LDA gives orthorhombic Ga₂PSb [Pmc2₁, No. 26] a unit-cell volume of 187.5 Å³ and a number of formula units Z of 2. r2SCAN predicts that cubic Cu₄LiSb [F4̄3m, No. 216] has a unit-cell volume of 334.3 Å³ and a number of atoms in the cell of 24. r2SCAN predicts that Y2Cr3Sn5 [Amm2] has a unit-cell volume of 910.0 Å³ and a number of formula units Z of 4. PBEsol predicts that tetragonal In₂Hg₄BaGe₂ [P4/mmm, No. 123] has a unit-cell volume of 222.2 Å³ and a number of atoms in the cell of 9. BEEF-vdW predicts that tetragonal ordered MgS₀.₂Se₀.₈ [I4/mmm, No. 139] has a unit-cell volume of 409.9 Å³ and a number of atoms in the cell of 20. r2SCAN gives orthorhombic GaSr₃O₂ [Pmmn, No. 59] a unit-cell volume of 1549 Å³ and a number of atoms in the cell of 72. optB88-vdW predicts that orthorhombic Al₂W [Cmcm, No. 63] has a unit-cell volume (12 atoms) of 183.7 Å³. LAK gives cubic GaYCl₆ [Fm3̄m, No. 225] a unit-cell volume (32 atoms) of 1003 Å³. PBEsol gives tetragonal FeRb₃F₆ [I4/mmm, No. 139] a unit-cell volume of 389.2 Å³ and a number of atoms in the cell of 20. r2SCAN gives monoclinic Al₂InNAsP [Pm, No. 6] a unit-cell volume of 232.3 Å³ and a number of formula units Z of 2. r2SCAN gives Ca2PdGa6 [P-3m1] a unit-cell volume of 171.0 Å³ and a number of formula units Z of 1. rev-vdW-DF2 predicts that GeTaCSn [P3m1] has a unit-cell volume of 78.01 Å³ and a number of formula units Z of 1.